We ran r2SCAN+rVV10 on In2MoO6 (P2/c) and found that its unit cell volume is 437.8 Å³ and its number of formula units Z is 4.
When Ag2In2Bi (P3m1) is calculated with PBE, the unit cell volume is 255.4 Å³ and the number of formula units Z is 2.
We ran r2SCAN on Li2HgSiSe4 (Pmn21) and found that its cell volume V is 386.7 Å³ and its number of formula units Z is 2.
When MgO2 (Fm-3m) is calculated with PET-OMat-S (machine-learned potential), the conventional cell volume is 126.9 Å³ and the number of formula units Z is 4.
When Ba5Pt2Sn (I4/mcm) is calculated with SevenNet-l3i5 (machine-learned potential), the unit cell volume (32 atoms) is 1223 Å³.
We ran SevenNet-l3i5 (machine-learned potential) on Ga2GeSiO7 (Cm) and found that its cell volume is 251.5 Å³ and its number of atoms in the cell is 22.
We ran LDA on MgV4AlC2 (P-6m2) and found that its cell volume V (8 atoms) is 96.44 Å³ and its volume per atom is 12.06 Å³.
We ran PBEsol on Ta2Nb2HfC5 (C2/m) and found that its volume of the unit cell (20 atoms) is 224.4 Å³.
We ran r2SCAN on SrAgPb (P-62m) and found that its unit-cell volume is 254.7 Å³ and its number of formula units Z is 3.
We ran SOGGA on Mg3MoW2Rh6 (Cmmm) and found that its unit-cell volume is 348.4 Å³, its number of formula units Z is 2 and its volume per atom is 14.52 Å³.
We ran HSE06 on P2O5 (Fdd2) and found that its unit-cell volume (Z = 8) is 736.4 Å³ and its volume per atom is 13.15 Å³.
When HfSnO4 (I41/a) is calculated with PBEsol, the cell volume (24 atoms) is 270.2 Å³.